First-principles data

Q: What does DFT-PBEsol give for rhombohedral sodium aluminum bismuth oxide (NaAl₂BiO₆) (R3)?
A: The unit cell volume (hexagonal axes) is 314.3 Å³ and the number of atoms in the cell is 30.

Q: What does PET-OMat-S (machine-learned potential) give for trigonal Hg₈S₅Se₃ (P3m1)?
A: The unit cell volume is 454.3 Å³, the number of formula units Z is 1 and the volume per atom is 28.40 Å³.

Task: estimate the DFT-HSE06 result for Cd12Zn3InNTe15 (R3m).
Answer: unit cell volume (hexagonal axes, 96 atoms) 3113 Å³ and volume per atom 32.43 Å³

Q: What does r2SCAN+rVV10 give for rhombohedral scandium indium sulfide (ScIn₃S₆) (R3)?
A: The unit cell volume (hexagonal axes, 30 atoms) is 654.6 Å³.